First-principles data

At the Slack's formula on r²SCAN's elastic constants level, Cs2UO4 (cesium uranate) (space group I4/mmm) shows a κL (Slack, 300 K) of 2.4 W m-1 K-1.